DFT results

When CuInZrTe2S [Cmcm, No. 63] is calculated with r2SCAN, the ΔEf is -0.79 eV per atom.
We ran r2SCAN on AgAs2O6 [C2/c, No. 15] and found that its me* is 4.50 m0.
When the Ba-Al-Sn compound Ba2AlSn2 [Ibam, No. 72] is calculated with r2SCAN (remark: metallic, and in good metals electrons carry most of the heat), the bulk/shear modulus ratio is 2.00, the longitudinal sound velocity is 3.25 km s⁻¹, the transverse sound velocity is 1.78 km s⁻¹, the vm is 1.98 km s⁻¹, the Debye temperature (ΘD) is 176 K and the κL,min is 0.34 W/(m·K).
When C6H18N4O7S2 [P-1] is calculated with r2SCAN+rVV10, the ΔE_hull is 354 meV per atom, the E_coh is 3.96 eV per atom and the ρ_calc is 1.70 g/cm3.
When a film of monoclinic YNbO4(22-1) on cubic Si(111) is calculated with r2SCAN+rVV10 with HSE06 band edges, the valence band offset of the film with respect to the substrate is -4.41 eV and the conduction band offset of the film with respect to the substrate is -0.35 eV.
We ran r2SCAN on Ba2LaAc2AsS4 [I4/mmm, No. 139] and found that its bulk modulus is 61 GPa.
When Mn2Fe4CoNi2Pd3 [Pmm2, No. 25] is calculated with HSE03, the net magnetization is 2.08 μB/atom.
We ran DD-RSH-CAM with spin-orbit coupling on HgV2O6 [C2/m] and found that its computed E_gap is 4.09 eV.
When Li2CdSiO4 [Pmn21] is calculated with r2SCAN, the Frohlich constant for electrons is 1.77, the e⁻ polaron binding energy is 126 meV, the electron polaron effective mass is 0.60 m0, the Fröhlich α (holes) is 4.59, the stabilisation energy of the hole polaron is 342 meV and the average ħω_LO is 70 meV.
When HgZn4S4Te [R3m] is calculated with r2SCAN (remark: without LO-TO splitting), the top zone-centre optical mode is 335 cm⁻¹.
We ran HSE06 on a N substitutional on O adjacent to a Hf substitutional on Zr in monoclinic ZrO2 and found that its metastable (+4/+3) transition level above the valence band is 1.67 eV, its metastable (+4/+3) transition level below the conduction band is 3.54 eV, its metastable (+3/+2) triple donor level above the valence band is 1.27 eV, its metastable (+3/+2) triple donor level below the conduction band is 3.94 eV, its metastable (+2/+1) double donor level above the valence band is 2.20 eV and its metastable (+2/+1) double donor level below the conduction band is 3.01 eV.
When FeCrN2 (iron chromium nitride) [I-42d, No. 122] is calculated with r2SCAN, the closest Cr–N contact distance is 1.86 angstrom and the closest Fe–N contact distance is 1.97 angstrom.
When Tl2In3P3S3 [Pm, No. 6] is calculated with r2SCAN (remark: without LO-TO splitting), the top zone-centre optical mode is 353 cm⁻¹.
When Al on Ga's site in Cu3GaAl2Se6 [C2] (in the growth that favours it most) is calculated with r2SCAN with HSE06 band edges, the defect formation energy with EF halfway between the VBM and CBM is -0.02 eV.
When the Cu-Zn-Al compound Cu4ZnAl [C2/m, No. 12] is calculated with r2SCAN, the modulus of rigidity (G) is 38 GPa and the elastic modulus (E) is 104 GPa.
When interstitial O in Ca5(BO3)3F [Cm] is calculated with HSE06, the (+1/0) donor level above the valence band is 0.34 eV, the (+1/0) donor level below the conduction band is 5.70 eV, the (0/-2) transition level above the valence band is 2.29 eV and the (0/-2) transition level below the conduction band is 3.75 eV.